First-principles data

ZrSc3N4 in Pm-3m, #221 / PBEsol / bulk resistivity at room temperature: 11.2 μΩ·cm